Calculated properties

We ran DFT-r2SCAN on Hf$_{2}$ON$_{2}$ in #9 and found that its electron mass (along b) is 0.90 m_e, its electron mass (at 3° from [10−1]) is 1.2 m_e and its electron mass (at 24° from the normal to the ab plane) is 2.7 m_e. When V$_{2}$ZrK$_{2}$O$_{8}$ in #147 is calculated with DFT-r2SCAN, the energy above hull is 13 meV/atom, the cohesive energy is 5.84 eV/atom and the density is 2.85 g/cm³. We ran DFT-r2SCAN on Cu2MnS3 in Fdd2 and found that its magnetisation is 0.32 T and its spin polarisation at Fermi level is 91 %. We ran DFT-r2SCAN on AgIn3As2Te2 in P-4m2 and found that its energy of formation is -0.37 eV per atom. When W$_{2}$Ge in #123 is calculated with DFT-r2SCAN, the energy of formation is 0.09 eV per atom. We ran DFT-r2SCAN on RhMn$_{3}$ in #71 and found that its absorption of a small sphere in water (400 to 700 nm) is 11 μm²/μm³ and its absorption of a small sphere in water (700 to 1350 nm) is 3.9 μm²/μm³. When holes in the valence band of CdI2-type magnesium diiodide is calculated with r2SCAN + spin-orbit coupling, the Seebeck coefficient at 600 K (doping 1e+18 per cm³) is 672 μV/K, the Seebeck coefficient at 600 K (doping 1e+19 per cm³) is 475 μV/K, the Seebeck coefficient at 600 K (doping 1e+20 per cm³) is 282 μV/K and the Seebeck coefficient at 600 K (doping 1e+21 per cm³) is 113 μV/K. When InPd$_{6}$Sr$_{2}$Ge in #12 is calculated with DFT-r2SCAN, the plasma frequency is 3.31 eV, the rms Fermi velocity is 5.36 ×10⁵ m/s, the resistivity times mean free path is 25.7 ×10⁻¹⁶ Ω m², the lowest plasma frequency is 2.79 eV, the highest plasma frequency is 3.73 eV and the resistivity times mean free path along best axis is 20.7 ×10⁻¹⁶ Ω m². When Cr$_{2}$InTe$_{4}$ in #227 is calculated with r2SCAN+rVV10, the states at the Fermi level is 0.31 per eV per atom. We ran DFT-r2SCAN on Th3VN6 in Cmc21 and found that its energy of formation is -1.61 eV per atom. We ran DFT-r2SCAN on SnFe$_{3}$Ge$_{2}$ in #191 and found that its states at the Fermi level is 0.37 per eV per atom. When Cu3Si in I4/mmm is calculated with DFT-r2SCAN, the lattice constant a is 3.604 Å, the lattice constant c is 7.143 Å, the density is 7.830 g/cm³, the mean distance to the nearest neighbour is 2.537 Å and the shortest distance from Cu to another atom is 2.537 Å. When Mn$_{4}$Sc$_{4}$Si$_{3}$Ge in #6 is calculated with BEEF-vdW, the density of states within about 0.4 eV of the Fermi level is 0.972 states/eV per atom, the spin polarisation near the Fermi level is -17.60 % and the largest spin moment on one atom is 2.812 μB. We ran DFT-HSE06 on CaAs$_{2}$S$_{4}$ in #1 and found that its computed least direct gap is 1.99 eV and its computed band gap with spin-orbit coupling is 1.93 eV. When PtNi$_{3}$ in #62 is calculated with DFT-r2SCAN, the plasma frequency is 5.06 eV, the rms Fermi velocity is 3.97 ×10⁵ m/s, the resistivity times mean free path is 9.74 ×10⁻¹⁶ Ω m², the lowest plasma frequency is 4.49 eV, the highest plasma frequency is 5.44 eV and the resistivity times mean free path along best axis is 8.42 ×10⁻¹⁶ Ω m². We ran DFT-HSE06 on Ca2Zr3O8 in C2/m and found that its computed least direct gap is 5.51 eV and its computed band gap with spin-orbit coupling is 5.40 eV. We ran DFT-r2SCAN on Rh$_{2}$MnHf in #123 and found that its interband ε2 (3 eV) is 17 and its interband ε2 (5 eV) is 13. We ran r2SCAN with hybrid band edges on a La$_{0.6}$Mg$_{0.4}$O$_{0.79}$N$_{0.34}$/GaN gate stack (remark: a learned potential made the glass) and found that its hole barrier is -0.814 eV. We ran r2SCAN+rVV10 on a cubic AlSb (110)/monoclinic HfSe$_{3}$ (001) junction and found that its work of separation is 0.307 J/m², its shortest distance across is 2.36 Å and its interface dipole is -0.294 eV. When W$_{3}$MnCs$_{2}$O$_{12}$ in #166 is calculated with r2SCAN+U, the site moments (Mn) is 2.53 μB. We ran DFT-r2SCAN on the (10$\bar{1}$7) surface plane of Ta$_{6}$C$_{3}$N in #146 and found that its surface energy is 3.10 J/m². When IrPb in P63/mmc is calculated with WC, the density of states within about 0.4 eV of the Fermi level is 0.602 states/eV per atom. When RhPdTeO$_{6}$ in #163 is calculated with DFT-r2SCAN, the quadrupole coupling size (O) is 9.05 MHz and the highest NQR line (O) is 2.63 MHz. When Rh$_{6}$WNb in #187 is calculated with DFT-r2SCAN, the interband ε2 (0.5 eV) is 49, the interband ε2 (0.75 eV) is 38, the interband ε2 (1 eV) is 29, the interband ε2 (1.25 eV) is 29, the interband ε2 (1.5 eV) is 33 and the interband ε2 (2 eV) is 43. When Bi$_{4}$La$_{3}$Ca in #221 is calculated with r2SCAN+rVV10, the unscreened plasma energy of free electrons is 2.64 eV, the lowest plasmon is 12.16 eV, the sunlight absorbed by an opaque piece is 63 %, the daylight through a 10 nm film is 46 % and the mean interband ε2 from 800 to 2500 nm is 13. We ran PET-MAD-S 1.6 (machine-learned potential) on ordered Al$_{0.2}$Sc$_{0.8}$N in #87 and found that its bulk modulus is 208 GPa. When AgV$_{2}$P$_{3}$O$_{12}$ in #167 is calculated with r2SCAN+U shifted to the HSE06 gap, the refractive index at long wavelengths is 2.00, the electronic permittivity is 4.01, the refractive index at 589 nm is 2.20, the birefringence at long wavelengths is 0.114, the birefringence at 589 nm is 0.248 and the onset of direct absorption at 1 per μm is 2.45 eV. When In$_{3}$Ag in #221 is calculated with DFT-r2SCAN, the reflectance (450 nm) is 81 %, the reflectance (550 nm) is 85 %, the reflectance (633 nm) is 83 % and the reflectance (650 nm) is 82 %. We ran r2SCAN+rVV10 with HSE06 band edges on Sb on N's site in Ba3Sr3Sb2N2 in P63/mmc (in the growth that favours it most) (remark: further charges may be stable) and found that its formation energy with Fermi level in mid gap is 3.71 eV. When In2TeS2 in I41md is calculated with r2SCAN+rVV10, the mean phonon frequency (In) is 122 cm-1, the mean phonon frequency (Te) is 87 cm-1 and the mean phonon frequency (S) is 251 cm-1. We ran HSE06 + spin-orbit coupling on HfCu$_{4}$Te$_{4}$ in #121 and found that its undoped Seebeck coefficient (a, 900 K) is 124 μV/K and its undoped Seebeck coefficient (c, 900 K) is -376 μV/K. When R-3m PtCoO2(0001) on F-43m GaP(111)B is calculated with r2SCAN+rVV10, the shortest distance across is 2.25 Å and the interface dipole is -0.581 eV.